First-principles data

1. cubic Li3Pd (Fm-3m): DFT (r2SCAN) volume of the conventional unit cell 231.5 Å³, number of formula units Z 4